First-principles data

## Al2Te5 (C2/m, #12), substitutional I on the Te site, site 4i at 0.41 0 0.12, in the growth that favours it most
r2SCAN+rVV10 with HSE06 band edges results
remark: further charges may be stable
energy of defect formation with the Fermi level at the gap centre: 0.98 eV